Computed values

| Compound | Space group | Method | Electronic permittivity with the gap widened to HSE06's | Static permittivity with the gap widened to HSE06's |
|---|---|---|---|---|
| ordered ZnTe0.5S0.5 | I-42d | PBEsol, with the gap widened to HSE06's | 6.5 | 9.5 |